Calculated properties

We ran r2SCAN + spin-orbit coupling on CoNi$_6$Pd (P4/mmm, No. 123) and found that its orbital moments (spins along c, Co) is 0.079 μB and its orbital moments (spins along a, Co) is 0.077 μB. When ordered CrTa$_{0.5}$Nb$_{0.5}$C$_2$ (R-3m, No. 166) (R-3m ordered phase, 20% dissimilar pairs) is calculated with GGA-PBEsol, the magnetic moment is 0.32 μB per atom. We ran r²SCAN on BaNd$_2$O$_5$Pt (P4/mbm, No. 127) and found that its electronic permittivity is 5.22, its ionic permittivity is 18.8, its refractive index is 2.28, its birefringence is 0.079, its reflectance below the gap is 0.153 and its electronic polarisability is 19.0 Å³ per formula unit. We ran r2SCAN shifted to the HSE06 gap on CuPaPb$_2$S$_5$ (Cmc2$_1$, No. 36) and found that its calculated onset above band gap is 0.43 eV, its onset of direct absorption at 10 per μm is 2.73 eV, its direct absorption at 589 nm is 0.71 per μm and its efficiency of an ideal solar cell 0.5 μm thick by direct absorption is 16.5 %. We ran r2SCAN+D4 on a freestanding sheet of C$_2$CuF$_6$O$_6$S$_2$ (P-1, No. 2) (layer count 2) and found that its magnetic moment is 0.06 μB per atom. We ran r²SCAN on AgAlS$_4$Zn$_2$ (I-42m, No. 121) and found that its electronic permittivity is 5.40, its ionic permittivity is 2.86, its refractive index is 2.32, its birefringence is 0.032, its reflectance below the gap is 0.159 and its electronic polarisability is 23.1 Å³ per formula unit. We ran r²SCAN on Ag$_2$Ca$_6$Rh (P-62m, No. 189) and found that its mean Bader charge (Ca) is 1.22 e, its mean Bader charge (Rh) is -3.07 e and its mean Bader charge (Ag) is -2.12 e. We ran r²SCAN on AsO$_{33}$Ta$_{12}$ (C2, No. 5) and found that its formation energy is -2.91 eV per atom. When VWRh6 (P4/mmm) is calculated with r²SCAN, the field gradient Vzz (V) is -0.05 ×10²¹ V/m², the field gradient's asymmetry (V) is 0.00, the quadrupole coupling size (V) is 0.063 MHz and the highest NQR line (V) is 0.013 MHz. When Heusler Co$_2$MnSn (biaxially strained by -1.5% in the (001) plane) is calculated with r²SCAN, the density is 9.310 g/cm³, the mean distance to the nearest neighbour is 2.566 Å, the shortest distance from Mn to its first shell of neighbours is 2.566 Å, the longest distance from Mn to its first shell of neighbours is 2.566 Å and the strain normal to the (001) plane is 1.694 %. When Br$_6$Cu$_2$Rh (C2/m, No. 12) is calculated with HSE, the calculated band gap is 0.00 eV. We ran r²SCAN on AlMg$_2$NaS$_4$ (I-42m, No. 121) (biaxially strained by +2.4% in the (100) plane) and found that its lattice constant c is 10.39 Å, its density is 2.034 g/cm³, its mean distance to the nearest neighbour is 2.374 Å, its shortest distance from Mg to its first shell of neighbours is 2.474 Å, its longest distance from Mg to its first shell of neighbours is 2.491 Å and its strain normal to the (100) plane is -2.665 %.